Calculated properties

- PdPtHfS6 [Cm]: optB86b-vdW enthalpy of formation -0.63 eV/atom
- ordered Mg0.5Zn0.5Se [R-3m]: PBEsol enthalpy of formation -0.81 eV/atom
- Ti4WSi3 [P-6c2], no spin: PBE enthalpy of formation -0.68 eV/atom
- ZrFe4P2H [Pmn21]: r2SCAN enthalpy of formation -0.47 eV/atom